Computed values

r2SCAN+rVV10 predicts that rhombohedral Ca3Te2 [R-3m, rhombohedral] has an energy above hull of 101 meV/atom, a cohesive energy of 3.77 eV/atom, a states at Fermi level of 0.25 per eV per atom, an unenhanced Sommerfeld coefficient of 2.90 mJ/(mol K²), a density of 3.48 g/cm³ and a formation energy with spin-orbit coupling of -1.433 eV/atom. r2SCAN+rVV10 gives trigonal AlSiAsS [P3m1, trigonal] an isochoric heat capacity (50 K) of 18.0 J/(mol K), an isochoric heat capacity (100 K) of 41.6 J/(mol K), an isochoric heat capacity (200 K) of 72.0 J/(mol K), an isochoric heat capacity (298 K) of 84.8 J/(mol K), an isochoric heat capacity (600 K) of 95.6 J/(mol K) and an isochoric heat capacity (1000 K) of 98.4 J/(mol K). r2SCAN gives orthorhombic Sr2ZnScO5 [Cmc21, orthorhombic] an energy above hull of 114 meV/atom, a cohesive energy of 5.27 eV/atom, a states at Fermi level of 0.51 per eV per atom, an unenhanced Sommerfeld coefficient of 10.80 mJ/(mol K²) and a density of 5.07 g/cm³. r2SCAN predicts that La2CdIn [Fm-3m] has an energy above hull of 0.0 meV/atom, a cohesive energy of 3.36 eV/atom, a states at Fermi level of 0.56 per eV per atom, an unenhanced Sommerfeld coefficient of 5.28 mJ/(mol K²) and a density of 6.79 g/cm³. r2SCAN+rVV10 gives cubic Ba2AuBi [Fm-3m, cubic] a vibrational entropy (50 K) of 67.2 J/(mol K), a vibrational entropy (100 K) of 126.4 J/(mol K), a vibrational entropy (200 K) of 192.8 J/(mol K), a vibrational entropy (298 K) of 232.4 J/(mol K), a vibrational entropy (600 K) of 301.6 J/(mol K) and a vibrational entropy (1000 K) of 352.8 J/(mol K). r2SCAN gives monoclinic BaAg3Ga2 [C2/m, monoclinic] an energy above hull of 58 meV/atom, a cohesive energy of 2.96 eV/atom, a states at Fermi level of 0.49 per eV per atom, an unenhanced Sommerfeld coefficient of 6.96 mJ/(mol K²) and a density of 7.31 g/cm³. r2SCAN+rVV10 gives β-GaS an isochoric heat capacity (50 K) of 11.4 J/(mol K), an isochoric heat capacity (100 K) of 24.6 J/(mol K), an isochoric heat capacity (200 K) of 39.4 J/(mol K), an isochoric heat capacity (298 K) of 44.6 J/(mol K), an isochoric heat capacity (600 K) of 48.4 J/(mol K) and an isochoric heat capacity (1000 K) of 49.4 J/(mol K). Experiment gives GaS (P63/mmc) a heat capacity of 10.998 cal/(mol K) (298 K). r2SCAN gives tetragonal WRh4Pt4 [I4/mmm, tetragonal] an energy above hull of 5 meV/atom, a cohesive energy of 6.04 eV/atom, a states at Fermi level of 0.92 per eV per atom, an unenhanced Sommerfeld coefficient of 19.44 mJ/(mol K²), a density of 17.45 g/cm³ and a formation energy with spin-orbit coupling of -0.198 eV/atom. PBEsol+DMFT predicts that tetragonal SrFe2Se4 [I4/m, tetragonal] ((001) in-plane biaxial strain of +1.6%) has an electronic heat capacity coefficient γ of 32.221 mJ/(mol K²). r2SCAN gives CaPO3 [P21/c] an isochoric heat capacity (50 K) of 13.5 J/(mol K), an isochoric heat capacity (100 K) of 38.5 J/(mol K), an isochoric heat capacity (200 K) of 69.5 J/(mol K), an isochoric heat capacity (298 K) of 86.5 J/(mol K), an isochoric heat capacity (600 K) of 109.5 J/(mol K) and an isochoric heat capacity (1000 K) of 118.5 J/(mol K). r2SCAN, harmonic, at constant volume gives orthorhombic Sc3BiSb2 [Immm, orthorhombic] a harmonic heat capacity at 298 K by r2SCAN of 142.8 J/(mol K). r2SCAN predicts that Zn5Ga12Al2 [C2/m] has an energy above hull of 108 meV/atom, a cohesive energy of 2.45 eV/atom, a states at Fermi level of 0.30 per eV per atom, an unenhanced Sommerfeld coefficient of 13.3 mJ/(mol K²) and a density of 5.80 g/cm³. PBEsol gives B2 RuGa [Pm-3m] a mean linear thermal expansion coefficient at 300 K of 10.32 10⁻⁶/K, a mean Grüneisen parameter at 300 K of 2.350, a heat capacity at constant pressure at 300 K of 49.22 J/(mol K) and an entropy at 298.15 K of 65.50 J/(mol K). r2SCAN gives monoclinic Li2US3 [C2/m, monoclinic] an energy above hull of 0.0 meV/atom, a cohesive energy of 4.61 eV/atom, a states at Fermi level of 0.17 per eV per atom, an unenhanced Sommerfeld coefficient of 2.34 mJ/(mol K²), a density of 4.79 g/cm³ and a formation energy with spin-orbit coupling of -1.700 eV/atom. r2SCAN predicts that trigonal Rb3AgCd2F9 [P-3m1, trigonal] has an energy above hull of 27 meV/atom, a cohesive energy of 3.48 eV/atom, a states at Fermi level of 0.18 per eV per atom, an unenhanced Sommerfeld coefficient of 6.5 mJ/(mol K²) and a density of 4.93 g/cm³. PBEsol+DMFT predicts that rhombohedral Ti6Zn7 [R-3m, rhombohedral] has an electronic heat capacity coefficient γ of 46.60 mJ/(mol K²).